DFT results

Crystal  Symmetry  Method  Remark  Magnetic moment [μB/formula unit]
Bi2Se2S  Pnma  r2SCAN+D4  -  0.00
Mn2SnO6  P42/mnm  PBE  -  0.00
La2FeIr4Ge3  P-4m2, tetragonal  optB88-vdW  not the ground state  2.53
Co3Pd  P-6m2, hexagonal  LDA  -  5.22
MoRu2Co  P-6m2, hexagonal  revPBE  another spin order may be lower  1.73
LiMg2In2  Cmcm, orthorhombic  PBEsol  -  0.00
rhenium(VI) chloride  P-31m, trigonal  TASK  another spin order may be lower  1.00
Ta11Al4  P2/m, monoclinic  r²SCAN  -  0.00
Ta2Tc3Fe  P63/mmc  PBE  -  0.00
Mn2STe  Pm, monoclinic  HSE06  -  0.00
BiCu3O2(SeO3)2Cl  Pmmn  r2SCANh  -  3.0
GdFe2  F-43m, cubic  r²SCAN  another spin order may be lower  3.88